Simulation summary

## Ho5Ir2O12 in C2/m
DFT-r2SCAN results
μ_Ir (excl. 4f moments): 0.65 Bohr magnetons

## Tb<sub>2</sub>Ti<sub>3</sub>Ge<sub>4</sub> in Pnma
DFT-r2SCAN results
μ_Tb (excl. 4f moments): 0.05 Bohr magnetons